DFT results

r2SCAN+rVV10 gives Cd2O(OH)2 [P-3m1, trigonal] an E_hull of 30 meV per atom, an E_coh of 3.46 eV atom⁻¹ and a crystallographic density D_x of 5.99 g cm⁻³.
r2SCAN+rVV10 predicts that ordered Rb0.2K0.8I0.8Br0.2 [I4/m, tetragonal] has an E_hull of 8 meV per atom, an E_coh of 2.93 eV atom⁻¹, a crystallographic density D_x of 3.24 g cm⁻³ and a DFT+SOC formation energy of -1.734 eV atom⁻¹.